DFT results

* Al2LaO6Sc (space group P-3m1): SevenNet-0 (machine-learned potential) conventional cell volume (Z = 1) 120.5 Å³, volume per atom 12.05 Å³
* KSbSe2 (space group P2/c): PBE volume of the conventional unit cell 553.9 Å³, number of atoms in the cell 16
* copper aluminate spinel: AM05 unit cell volume 529.2 Å³, number of formula units Z 8
* Ni2Pd2Si3Sn (space group Pm): PBEsol unit-cell volume 117.5 Å³, number of formula units Z 1